Computed values

HSE06 gives orthorhombic thallium barium yttrium oxide (TlBa2YO5) in Cmc21 a calculated electronic band gap of 2.5 eV.
r²SCAN gives tetragonal ZrRh4Zn2Sn intermetallic in P4/mmm a 5s orbital population per Sn atom (occupied states) of 1.3, a mean energy of the filled tin 5s states measured from the Fermi level of -9.02 eV, a 5p orbital population per Sn atom (occupied states) of 2.9 and a mean energy of the filled tin 5p states measured from the Fermi level of -4.53 eV.
r²SCAN with spin–orbit coupling predicts that LaInPO in R-3m has a relaxation-time-normalized electrical conductivity of the undoped crystal at 900 K of 8.9e-05 ×10¹⁸ per Ω m s.
optPBE-vdW gives monoclinic Ca4Ir2Pt2AlGa in C2 a D(E) averaged from about 0.2 eV below to about 0.2 eV above EF of 0.454 states/eV per atom.
r²SCAN predicts that tetragonal strontium bismuth fluoride (Sr2BiF2) in I4/mmm has a formation energy of -3.0 eV/atom.
r²SCAN predicts that Sr3Al3Ge2SbO14 in P321 has a u_rms,∥c(Sb, 298 K) of 0.056 Å, an rms displacement of Sb perpendicular to c at 298 K of 0.067 Å, a u_rms,∥c(O, 298 K) of 0.086 Å and an rms displacement of O perpendicular to c at 298 K of 0.097 Å.
r²SCAN predicts that In2P3N7 in Cmc21 has a bulk modulus B0 of 116 GPa.
r²SCAN gives tetragonal scandium copper gold carbide (Sc2CuAuC) in P4/mmm a Sc 3d PDOS at EF (states/eV/Sc atom) of 0.70, a Cu 3d PDOS at EF (states/eV/Cu atom) of 0.20, an Au 5d PDOS at EF (states/eV/Au atom) of 0.045 and a C 2p PDOS at EF (states/eV/C atom) of 0.26.
HSE06 gives orthorhombic PbB2Se4 in Pmna a calculated smallest direct band-gap energy Eg,dir of 0.91 eV, a D_calc of 6.09 g cm⁻³ and an energy above the lowest-energy combination of other phases of 231 meV per atom.
HSE06+BSE predicts that TlSbF6 in R-3m has an Eb^exc of the direct-exciton ground state of 2.075 eV, a lowest bright exciton energy of 4.178 eV and a refractive index at λ = 589 nm from the Bethe–Salpeter equation of 1.745.
r²SCAN+rVV10 gives C13H10BrClN2PdS in P-1 a hole effective mass at 3° from [1−1−1] of 2.2 mₑ, a hole effective mass at 27° from [111] of 27 mₑ and a hole effective mass at 12° from [01−1] of 49 mₑ.
r²SCAN predicts that monoclinic Sr3RhCu intermetallic in P21/m (remark: metallic, and in good metals electrons carry most of the heat) has a K/G of 1.90, a longitudinal sound velocity of 3.02 km/s, a transverse wave speed cT of 1.68 km/s, an average elastic wave velocity vm of 1.87 km/s, a Debye temperature of 175 K and a minimum phonon thermal conductivity of 0.35 W m-1 K-1.
HSE06 predicts that InRhO3 perovskite (1 0 0) (8.1 Å film) has a surface ionization potential of 6.0 eV.
r²SCAN predicts that rhombohedral palladium rhodium fluoride (PdRhF6) in R-3 has an average on-site force constant of Pd of 369 N/m, an average on-site force constant of Rh of 585 N/m and an average on-site force constant of F of 138 N/m.
r²SCAN gives tetragonal scandium titanium phosphide (ScTiP) in P4/nmm a Sc 3d PDOS at EF (states/eV/Sc atom) of 0.89, a Ti 3d PDOS at EF (states/eV/Ti atom) of 0.88 and a P 3p PDOS at EF (states/eV/P atom) of 0.030.
As measured, MnF3 (C2/c) has an ordered moment of 4 μB (monoclinic, for Mn, neutron diffraction). HSE06 predicts that monoclinic manganese fluoride (MnF3) in C2/c has a max. abs. magnetic moment per Mn atom (within atomic spheres) of 3.29 μB.